{"formula": "Ca2VO3", "sg": "C2/m", "case": "temperature: 300", "xc": "r2SCAN+U", "remark": "without scattering by spins", "largest eigenvalue of κ_lat (r2SCAN+U, phonon BTE, T = 300 K) [W/m·K]": 22.20, "κ_l,avg (300 K, isotopically pure, BTE, r²SCAN+U) [W/m·K]": 21.07, "a-axis lattice thermal conductivity κ_lat at 300 K (r2SCAN+U, phonon BTE) [W/m·K]": 21.95, "lattice thermal conductivity along the b axis at 300 K (BTE, r2SCAN+U) [W/m·K]": 20.33, "phonon thermal conductivity in the c direction at 300 K from the BTE with r2SCAN+U force constants [W/m·K]": 20.68}
{"formula": "Cs5Tl3Ni8Cr12O48", "sg": "R3", "case": "temperature: 300", "xc": "r2SCAN+U", "remark": "without scattering by spins", "largest eigenvalue of κ_lat (r2SCAN+U, phonon BTE, T = 300 K) [W/m·K]": 0.80, "κ_l,avg (300 K, isotopically pure, BTE, r²SCAN+U) [W/m·K]": 0.78, "a-axis lattice thermal conductivity κ_lat at 300 K (r2SCAN+U, phonon BTE) [W/m·K]": 0.80, "lattice thermal conductivity along the b axis at 300 K (BTE, r2SCAN+U) [W/m·K]": 0.80, "phonon thermal conductivity in the c direction at 300 K from the BTE with r2SCAN+U force constants [W/m·K]": 0.76}
{"formula": "NaCuO2", "sg": "C2/m", "case": "temperature: 300", "xc": "r2SCAN+U", "largest eigenvalue of κ_lat (r2SCAN+U, phonon BTE, T = 300 K) [W/m·K]": 39.98, "κ_l,avg (300 K, isotopically pure, BTE, r²SCAN+U) [W/m·K]": 18.70, "four-phonon scattering fraction for heat-carrying modes at 300 K from the Boltzmann transport equation with r2SCAN+U [%]": 13.6, "Λ_50 (r2SCAN+U phonon BTE, 300 K) [nm]": 24.7, "a-axis lattice thermal conductivity κ_lat at 300 K (r2SCAN+U, phonon BTE) [W/m·K]": 6.28, "lattice thermal conductivity along the b axis at 300 K (BTE, r2SCAN+U) [W/m·K]": 39.98}